DFT results

Q: What does r2SCAN give for SnWO4 [P21/c]?
A: The computed least direct gap is 2.46 eV and the computed band gap with spin-orbit coupling is 2.42 eV.
When SnWO4 (β, P213) is measured, the optical gap is 2.91 eV (powder, microcubes).